Crystal, Symmetry, Functional, Intrinsic conductivity normalised by the relaxation time τ at 900 K [×10¹⁸ per Ω m s]
Mg3Zr2TiN6, C2/m, HSE06 with spin–orbit coupling, 0.00025